## Ba2VO(PO4)2 (C2/c), at 300 K
r2SCAN+U results
κ<sub>lat</sub> (a axis): 1.3 W m-1 K-1
κ<sub>L</sub> along b: 0.77 W m-1 K-1
lattice thermal conductivity along the c axis: 1.7 W m-1 K-1

## CdSnSbP (Cc), positive charge carriers (holes)
HSE06 + spin-orbit coupling results
Seebeck coefficient (1e+18 cm⁻³ doping, 900 K): 272 uV/K
Seebeck coefficient (1e+19 cm⁻³ doping, 900 K): 397 uV/K
Seebeck coefficient (1e+20 cm⁻³ doping, 900 K): 227 uV/K
Seebeck coefficient (1e+21 cm⁻³ doping, 900 K): 98 uV/K

## Nb<sub>3</sub>WCr<sub>8</sub> (P3m1), vanadium dopant on a Nb site (next to 12 Cr, 3 Nb and 1 W), site fraction 1/9
r²SCAN results
mean density of states in a window of roughly ±0.4 eV centred on E<sub>F</sub>: 1.105 states/eV per atom

## Cs<sub>4</sub>RbZn<sub>3</sub>F<sub>12</sub> (Im-3m)
r²SCAN results
V/N: 17.1 A^3/atom

## LaRhF<sub>7</sub> (P2<sub>1</sub>/c)
r²SCAN results
stiffness matrix element C<sub>46</sub>: -19.8 GPa

## nickel ferrite (Imma)
r²SCAN results
ρ: 5.38 g cm⁻³
formation energy ΔE<sub>cp</sub> relative to the most competing phases: 30 meV atom⁻¹
cohesive energy (E<sub>coh</sub>): 5.17 eV atom⁻¹
experiment: NiFe2O4 (Fd-3m): density = 5.38 g/cm³ (theoretical (fully dense) density)

## beta-bismuth tetratitanate
r²SCAN results
average ion-clamped dielectric constant: 6.17

## K<sub>3</sub>NaTh<sub>2</sub>O<sub>6</sub> (C2/c), T/K = 300
r²SCAN results
median mean free path of heat-carrying phonons: 16 nm
thermal-conductivity-weighted median phonon group velocity: 2.3 km s⁻¹
thermal-conductivity-weighted median phonon lifetime: 6.3 ps

## MgTe (R-3m), sheet, 3 layers
LDA results
cleaving energy: 0.13 J/m²

## Ga<sub>2</sub>AsSb(110)/Cr interface
r²SCAN results
specific interface energy γ<sub>i</sub>: 1.57 J/m²

## Be(0001) (P6<sub>3</sub>/mmc)/GaAs(110) (F-43m) interface
r2SCAN+rVV10 results
shortest nearest-neighbor distance across the interface: 2.37 angstrom
interface dipole: 1.21 eV

## PdInSn (R3m), on the lattice of AgInSn
PBEsol results
mean density of states in a window of roughly ±0.2 eV centred on E<sub>F</sub>: 0.430 states/eV per atom
average electron speed at the Fermi level: 7.755 10⁵ m/s

## CuV<sub>5</sub>O<sub>12</sub> (C2)
r2SCAN+U results
elastic shear modulus: 32.9 GPa
elastic modulus: 85.6 GPa
Poisson's ratio σ: 0.30
ρ: 3.56 g cm⁻³
hydrostatic bulk modulus: 71.1 GPa
A^U: 0.24

## Y3MgIn2 (P4/mmm)
r²SCAN results
interband imaginary permittivity ε″ at 0.5 eV: 16
interband imaginary permittivity ε″ at 0.75 eV: 11
interband imaginary permittivity ε″ at 1 eV: 26
interband imaginary permittivity ε″ at 1.25 eV: 39
interband imaginary permittivity ε″ at 1.5 eV: 34
interband imaginary permittivity ε″ at 2 eV: 22

## Ni2Te (P4/nmm)
r²SCAN results
calculated energy band gap: 0.00 eV

## V<sub>2</sub>WMo<sub>2</sub> (R-3m)
r²SCAN results
stiffness matrix element C<sub>11</sub>: 372 GPa
stiffness matrix element C<sub>12</sub>: 177 GPa
stiffness matrix element C<sub>13</sub>: 207 GPa
stiffness matrix element C<sub>33</sub>: 336 GPa
stiffness matrix element C<sub>44</sub>: 118 GPa
stiffness matrix element C<sub>14</sub>: 29.2 GPa